triclinic C8H12S4 (space group P-1), at p = 3 GPa | DFT (LDA) | hole mass (harmonic mean over directions) 2.302 m_e